{"formula": "IrMoHf2", "sg": "Fm-3m", "xc": "r²SCAN", "total spin moment [μB per formula unit]": 0.2}
{"formula": "Ag2CsI3", "sg": "Pnma", "xc": "r²SCAN", "magnetic moment per formula unit [μB]": 0.00}
{"formula": "IrYLa2O7", "sg": "Ama2", "xc": "r²SCAN+rVV10", "remark": "another spin order may be lower", "net magnetic moment [μB per formula unit]": 2.00}
{"formula": "CuFeSc2O6", "sg": "Pmmn", "xc": "r²SCAN+U", "net magnetic moment [μB per formula unit]": 0.00}
{"formula": "CrSrN2", "sg": "P21/c", "xc": "r²SCAN", "total magnetic moment [μB/formula unit]": 0.00}
{"formula": "Be2LiNaN2", "sg": "P-1", "xc": "r²SCAN+rVV10", "total spin moment [μB per formula unit]": 0.00}
{"formula": "CoRu", "sg": "Pmma", "xc": "BEEF-vdW", "remark": "other calculations of this phase find no net moment", "total spin moment [μB per formula unit]": 0.95}
{"formula": "NbTiCN", "sg": "P4/mmm", "xc": "r²SCAN", "net magnetic moment [μB per formula unit]": 0.00}
{"formula": "Mn2Ca3O7", "sg": "Cmc21", "xc": "r²SCAN", "remark": "other calculations of this phase find no net moment", "magnetic moment per formula unit [μB]": 6.0}
{"formula": "Ti7Ga8PbO28", "sg": "P1", "xc": "HSE06", "magnetic moment [μB/formula unit]": 0.00}
{"formula": "GaMn3", "sg": "Fm-3m", "xc": "HSE06", "magnetic moment per formula unit [μB]": 4.03}
{"formula": "millerite (NiS)", "sg": "R3m", "xc": "PBE", "total spin moment per formula unit [μB]": 0.00}
{"formula": "cesium hexabromouranate(V) (CsUBr6)", "sg": "R-3", "xc": "r²SCAN+rVV10", "remark": "the magnetic order is undecided", "total spin moment [μB per formula unit]": 0.00}
{"formula": "inverse Heusler GaFeMn2", "sg": "F-43m", "xc": "PBEsol+SOC", "remark": "another spin order may be lower", "magnetic moment [μB per formula unit]": 6.40}
{"formula": "Mn2Ca3O8", "sg": "R-3m", "xc": "r²SCAN", "remark": "other calculations of this phase find no net moment", "net moment [μB/formula unit]": 4.00}
{"formula": "FeI4", "sg": "Cmmm", "xc": "rev-vdW-DF2", "total magnetic moment per formula unit [μB]": 0.00}
{"formula": "V2MnSe4S2", "sg": "R3m", "xc": "r²SCAN+rVV10", "magnetic moment [μB/formula unit]": 3.00}
{"formula": "Hf4Ti", "sg": "R-3m", "xc": "LDA", "total magnetic moment [μB/formula unit]": 0.00}
{"formula": "Ni4FeDy", "sg": "P-6m2", "xc": "PBE", "remark": "another spin order may be lower", "magnetic moment [μB/formula unit]": 8.70}
{"formula": "IrBaGe3", "sg": "I4mm", "xc": "r²SCAN", "net moment [μB/formula unit]": 0.00}
{"formula": "VLaSrO4", "sg": "I4mm", "xc": "r²SCAN", "remark": "other calculations of this phase find no net moment", "net moment per formula unit [μB]": 2.00}
{"formula": "triclinic magnesium pyroborate", "xc": "r²SCAN", "magnetic moment per formula unit [μB]": 0.00}
{"formula": "Ta3C2O2", "sg": "P-3m1", "xc": "r²SCAN+rVV10", "remark": "the magnetic order is undecided", "net magnetic moment [μB per formula unit]": 0.45}
{"formula": "Ti2Sc2ON3", "sg": "R-3m", "xc": "r²SCAN", "magnetic moment [μB/formula unit]": 0.00}
{"formula": "HfTeS", "sg": "P3m1", "xc": "LDA", "net moment per formula unit [μB]": 0.00}
{"formula": "LaRbS2", "sg": "P-3m1", "xc": "r²SCAN", "net moment [μB/formula unit]": 0.00}
{"formula": "RhRuSc2", "sg": "Fm-3m", "xc": "r²SCAN", "magnetic moment [μB per formula unit]": 0.00}
{"formula": "Sr4SiSe2", "sg": "Pnma", "xc": "r²SCAN", "total spin moment [μB/formula unit]": 0.00}
{"formula": "ScCo5", "sg": "P6/mmm", "xc": "AM05", "magnetic moment per formula unit [μB]": 7.02}
{"formula": "Li6PdH8", "sg": "Fm-3m", "xc": "r²SCAN", "net magnetic moment [μB per formula unit]": 0.00}
{"formula": "VTi2WO8", "sg": "C2/m", "xc": "PBE", "remark": "another spin order may be lower", "net moment [μB/formula unit]": 2.78}
{"formula": "tin sesquisulfide (Sn2S3)", "sg": "R-3", "xc": "r²SCAN+rVV10", "total magnetic moment per formula unit [μB]": 0.00}